DFT results

1. Pt<sub>4</sub>HfS<sub>4</sub>Se<sub>6</sub> [Cm], two-dimensional crystal, 2 ML: r²SCAN+D3(BJ) cleavage energy E<sub>cl</sub> 0.4 J/m²
2. PtSn<sub>4</sub>S<sub>8</sub>Se<sub>2</sub> [Cm], two-dimensional crystal, 1 layer thick: optB88-vdW cleavage energy E<sub>cl</sub> 0.4 J/m²
3. 2H-stannic sulfide [P-3m1], two-dimensional crystal, 1 layer thick: r²SCAN+D3(BJ) cleavage energy E<sub>cl</sub> 0.3 J/m²
4. ordered Sn<sub>0.5</sub>Ge<sub>0.5</sub>Bi<sub>2</sub>Se<sub>4</sub> [Cm], two-dimensional crystal, 1 layer thick: vdW-DF2 cleavage energy E<sub>cl</sub> 0.3 J/m²
5. Hf2ZrV2Se10 [C2/m], sheet, 2 layers: rVV10 cleavage energy E<sub>cl</sub> 0.4 J/m²
6. HfSnPtSe6 [Cm], sheet, 1 layer: rVV10 cleavage energy E<sub>cl</sub> 0.4 J/m²
7. Sc2Se3 [R-3m], sheet, 1 layer: SevenNet-0+D3(BJ) (machine-learned potential) cleavage energy E<sub>cl</sub> 0.4 J/m²
8. W2S3Te [C2/m], sheet, 1 layer: PET-OMAD-S+D3(BJ) (machine-learned potential) cleavage energy E<sub>cl</sub> 0.9 J/m²
9. PtSn<sub>2</sub>Hf<sub>2</sub>Se<sub>10</sub> [Cm], two-dimensional crystal, 1 layer thick: r²SCAN+rVV10 cleavage energy E<sub>cl</sub> 0.3 J/m²
10. TiMn2S6 [C2/m], sheet, 1 layer: rVV10 cleavage energy E<sub>cl</sub> 0.4 J/m²
11. Ti<sub>2</sub>ZrTe<sub>6</sub> [P-31m], two-dimensional crystal, 1 layer thick: r²SCAN+rVV10 (remark: doubtful: two programs disagree under rev-vdW-DF2) cleavage energy E<sub>cl</sub> 0.3 J/m²
12. GaTeSiAs [P3m1], two-dimensional crystal, 1 layer thick: rev-vdW-DF2 cleavage energy E<sub>cl</sub> 0.3 J/m²
13. Mn<sub>2</sub>PbBr<sub>6</sub> [C2/m], two-dimensional crystal, 2 ML: SevenNet-0+D3(BJ) (machine-learned potential) cleavage energy E<sub>cl</sub> 0.2 J/m²
14. Mo<sub>2</sub>TiS<sub>6</sub> [Cm], two-dimensional crystal, 2 ML: r²SCAN+rVV10 cleavage energy E<sub>cl</sub> 0.4 J/m²
15. 2H-tantalum disulphide [P6<sub>3</sub>/mmc], two-dimensional crystal, 2 ML: r²SCAN+D3(BJ) cleavage energy E<sub>cl</sub> 0.4 J/m²
16. La2SnI2 [P-3m1], sheet, 3 layers: rVV10 cleavage energy E<sub>cl</sub> 0.3 J/m²
17. ordered W<sub>0.2</sub>Mo<sub>0.8</sub>Se<sub>2</sub> [Cm], two-dimensional crystal, 1 layer thick: PET-OMat-S+D3(BJ) (machine-learned potential) cleavage energy E<sub>cl</sub> 0.5 J/m²
18. TiOCl [Pmmn], sheet, 1 layer: rev-vdW-DF2 cleavage energy E<sub>cl</sub> 0.2 J/m²
19. SrH<sub>2</sub>S<sub>2</sub> [P-3m1], two-dimensional crystal, 1 layer thick: PET-OMat-S+D3(BJ) (machine-learned potential) cleavage energy E<sub>cl</sub> 0.3 J/m²